{"compound": "hexagonal tantalum carbide", "space_group": "#194", "method": "BLYP", "cell volume [Å³]": 54.40, "number of formula units Z": 2, "volume per atom [Å³]": 13.60}
{"compound": "tetragonal Hf2MoSi2", "space_group": "#127", "method": "DFT (LDA)", "cell volume [Å³]": 159.8, "number of formula units Z": 2}
{"compound": "monoclinic TeSe5", "space_group": "#3", "method": "PBE+D3(BJ)", "cell volume V (6 atoms) [Å³]": 153.1}
{"compound": "rhombohedral GaBAs2", "space_group": "#160", "method": "r²SCAN+D3(BJ)", "cell volume V (hexagonal axes, 12 atoms) [Å³]": 214.9}